[r2SCAN+U] BaMoF6 (10-1) (P-1), terminated by F over F, F and BaMo: occupied surface-state energy relative to the VBM = 0.38 eV, isotropic part of the surface stress tensor (positive for tension) = 0.8 N/m
[r2SCAN] BaLaCuO3 (010) (Cmcm), terminated by Ba over CuO2: occupied surface-state energy relative to the VBM = 0.21 eV, isotropic part of the surface stress tensor (positive for tension) = 0.4 N/m
[r2SCAN] BaZnO2 (01-12) (P3_121), terminated by O over O and Zn: occupied surface-state energy relative to the VBM = 0.56 eV, isotropic part of the surface stress tensor (positive for tension) = -0.3 N/m
[r2SCAN] Sr2RhF7 (001) (P2_1/c), terminated by Sr over F, F and F: occupied surface-state energy relative to the VBM = 0.29 eV, unoccupied surface-state depth (Ec − Ess) = 0.30 eV, isotropic part of the surface stress tensor (positive for tension) = 0.2 N/m
[r2SCAN+U] BaCaFeF7 (111) (P2/c), terminated by F over 3 F: occupied surface-state energy relative to the VBM = 0.38 eV, unoccupied surface-state depth (Ec − Ess) = 0.30 eV, isotropic part of the surface stress tensor (positive for tension) = 0.8 N/m
[r2SCAN] BaMg2(BO3)2 (001) (P-1), terminated by MgO over B: occupied surface-state energy relative to the VBM = 0.33 eV, isotropic part of the surface stress tensor (positive for tension) = -0.9 N/m
[r2SCAN] triclinic Mg2B2O5 (10-1), terminated by O over Mg: occupied surface-state energy relative to the VBM = 0.54 eV, unoccupied surface-state depth (Ec − Ess) = 0.87 eV, isotropic part of the surface stress tensor (positive for tension) = 0.9 N/m
[r2SCAN+U] ferrous pseudobrookite (FeTi2O5), (023) facet, terminated by O over O, O and O: occupied surface-state energy relative to the VBM = 0.29 eV, unoccupied surface-state depth (Ec − Ess) = 0.23 eV, isotropic part of the surface stress tensor (positive for tension) = 1.9 N/m
[r2SCAN] rossite (CaV2O6·4H2O), (011) facet, terminated by H over H (out of OH), OH2 (out of O2H2), O (out of O2H2), H, O (out of OH), OH and Ca: occupied surface-state energy relative to the VBM = 0.23 eV, isotropic part of the surface stress tensor (positive for tension) = 0.3 N/m